Computed values

Formula	Symmetry	Case	Method	Remark	Result	experimental value
Mg3BN3	P63/mmc	Gd on Mg's site, site 2b at 0 0 0.25	r²SCAN with HSE06 band edges	4f levels left out	transition level below conduction band (+1/0) 0.07 eV	-
Te₂SO₇	Pmn2₁	Oᵢ center	r²SCAN+rVV10 with HSE06 band edges	The perfect crystal gains by a distortion that a defect or a carrier set off in another calculation, so it is probably unstable at 0 K, and these numbers are for the undistorted form	transition level below conduction band (+2/+1) 3.79 eV; transition level above valence band (+1/0) 1.09 eV; transition level below conduction band (+1/0) 3.36 eV; transition level above valence band (0/-2) 1.67 eV; transition level below conduction band (0/-2) 2.78 eV	-
ordered CdTe₀.₇₅Se₀.₂₅	R3m	V_Cd center, Wyckoff position 3a (0, 0, 0.49)	HSE	-	transition level below conduction band (+2/0) 1.12 eV	-
wurtzite gallium mononitride	-	S_N center	HSE	further charges may be stable	transition level below conduction band (+1/0) 0.03 eV	GaN (P63mc): defect level below the conduction band 48 meV (for S, donor, ion-implanted)
diantimony trisulfide	P2₁/m	V_S center, Wyckoff position 2e at (0.81, 0.25, 0.97)	r²SCAN+rVV10 with HSE06 band edges	further charges may be stable; By its imaginary polar vibration the perfect crystal would distort at 0 K, and these numbers are for the undistorted form	transition level below conduction band (+2/0) 0.50 eV	-
CuNb13O33	C2/m	W on Nb's site, site 4i at 0.07 0 0.73	r²SCAN with HSE06 band edges	further charges may be stable; By its imaginary polar vibration the perfect crystal would distort at 0 K, and these numbers are for the undistorted form	transition level below conduction band (+1/0) 0.00 eV	-
double perovskite Ba₂TmNbO₆	-	N_O center	r²SCAN with HSE06 band edges	further charges may be stable; 4f levels left out	transition level below conduction band (+3/+2) 3.68 eV; transition level above valence band (+2/0) 1.57 eV; transition level below conduction band (+2/0) 2.92 eV; transition level above valence band (0/-1) 1.74 eV; transition level below conduction band (0/-1) 2.76 eV	-
Ba₄O₃	P4̄3m	C_O center	r²SCAN+rVV10 with HSE06 band edges	-	transition level below conduction band (0/-1) 0.41 eV	-
ZB indium monophosphide	-	Auᵢ center	DD-RSH-CAM	-	transition level below conduction band (+1/0) 0.00 eV	-
wolframite-type indium orthovanadate	P2/c	Oᵢ center	r²SCAN with HSE06 band edges	-	transition level below conduction band (+3/+2) 2.38 eV; transition level above valence band (+2/+1) 0.86 eV; transition level below conduction band (+2/+1) 2.18 eV; transition level above valence band (+1/0) 1.12 eV; transition level below conduction band (+1/0) 1.92 eV	-